| formula | space group | functional | result |
|---|---|---|---|
| Pb<sub>2</sub>ZrNbO<sub>6</sub> | Pmm2 | PBEsol | volume of the conventional unit cell 138.7 Å³; number of atoms in the cell 10; volume per atom 13.87 Å³ |
| VMoCl<sub>6</sub> | P-31m | rVV10 | cell volume V (8 atoms) 188.7 Å³ |
| LiMn2O4 | Pm | r2SCAN+U | cell volume (Z = 2) 136.4 Å³; volume per atom 9.740 Å³ |
| Hg<sub>3</sub>In<sub>4</sub>S | R-3m | r2SCAN+rVV10 | volume of the unit cell (hexagonal axes, Z = 3) 587.3 Å³ |